DFT results

monoclinic PaNaI<sub>4</sub> [C2/m] was studied in r2SCAN+rVV10 shifted to the HSE06 gap, where its computed absorption edge offset above E<sub>g</sub> equals 0.10 eV, its photon energy hν at the 10 per micron onset of direct absorption equals 1.33 eV and its maximum theoretical PV efficiency for a 0.5-micrometer-thick absorber (direct absorption only) equals 25.1 %. an orthorhombic Ti<sub>2</sub>GdO<sub>5</sub>(100) slab [Pbam] (outermost layer 2 O, subsurface Gd, from the bulk band edges) was studied in r2SCAN+U, where its surface ionisation energy equals 3.46 eV. A Se self-interstitial in monoclinic Zn<sub>3</sub>Se<sub>2</sub>S [Cc] (under the most favorable growth conditions for the defect) was studied in r2SCAN with HSE06 band edges, where its formation energy E<sub>f</sub> of the defect with charge -1 for a Fermi level at the top of the valence band equals 5.92 eV. Within PBEsol+D3(BJ), BaSn3O4 [P-62c] is found to have a hole effective mass (harmonic mean over directions) of 0.798 mₑ. Within DFT-PBEsol, Ag3ScIn2Te6 [C2] is found to have a computed band-gap energy of 0.50 eV. Within RS-DDH, rhombohedral Y<sub>3</sub>LaO<sub>6</sub> [R3] is found to have a computed width of the largest electronic gap close to E<sub>F</sub> of 6.463 eV and a computed HOMO-LUMO gap of 6.463 eV. stannite copper zinc germanium sulfide was studied in r2SCAN with spin–orbit coupling (remark: The undoped crystal's own electrons and holes change the coefficient by 10 μV/K or more up to 10¹⁹ per cm³ at 900 K, and the second set's often at heavier doping and lower temperature too. Those values hang on the gap, and on giving electrons and holes the same relaxation time. r2SCAN usually makes a gap too narrow. HSE06 gives these bands a gap of 1.64 eV), where its a-axis electrical conductivity per relaxation time σ/τ of the undoped material at 600 K equals 0.0029 ×10¹⁸ per Ω m s, its a-axis electrical conductivity per relaxation time σ/τ of the undoped material at 900 K equals 0.070 ×10¹⁸ per Ω m s, its undoped conductivity σ along lattice vector c divided by scattering time τ at 600 K equals 0.0025 ×10¹⁸ per Ω m s and its undoped conductivity σ along lattice vector c divided by scattering time τ at 900 K equals 0.056 ×10¹⁸ per Ω m s. monoclinic SnRh<sub>2</sub>La<sub>6</sub> [C2/m] was studied in DFT-r2SCAN, where its width of the hyperbolic frequency range equals 0.00 eV and its avg. Im ε<sub>inter</sub> for λ from 800 to 2500 nm equals 40.